First-principles data

| formula | space group | theory | remark | bulk-to-shear modulus ratio | v_l [km s⁻¹] | transverse acoustic velocity [km s⁻¹] | average acoustic velocity [km s⁻¹] | Debye temperature (Θ_D) [K] | minimum lattice thermal conductivity κ_min [W/m·K] |
|---|---|---|---|---|---|---|---|---|---|
| tetragonal MgInRhO4 | P4122 | r²SCAN | - | 3.37 | 6.30 | 2.90 | 3.27 | 430 | 1.3 |
| monoclinic NbMoTe4 | Pm | r2SCAN+rVV10 | metallic, and in good metals electrons carry most of the heat | 1.43 | 3.23 | 1.94 | 2.15 | 215 | 0.45 |
| tetragonal AuSn3P2 | I4/mmm | r²SCAN | metallic, and in good metals electrons carry most of the heat | 2.36 | 4.04 | 2.10 | 2.35 | 250 | 0.59 |
| LaPd6Al12 | R-3m | r²SCAN | metallic, and in good metals electrons carry most of the heat | 2.32 | 5.66 | 2.96 | 3.31 | 383 | 0.97 |
| orthorhombic Sr2ScRhO5 | Cmc21 | r²SCAN | - | 2.30 | 5.30 | 2.78 | 3.11 | 390 | 1.1 |
| Sm2SCl4 | C2/c | r²SCAN | - | 2.29 | 4.28 | 2.25 | 2.51 | 258 | 0.58 |
| LaGa(PO4)2 | P-3 | r²SCAN | - | 1.28 | 5.72 | 3.54 | 3.90 | 510 | 1.4 |
| orthorhombic Sc4Sb3Te | Cmmm | r2SCAN+rVV10 | metallic, and in good metals electrons carry most of the heat | 1.64 | 4.86 | 2.82 | 3.13 | 318 | 0.68 |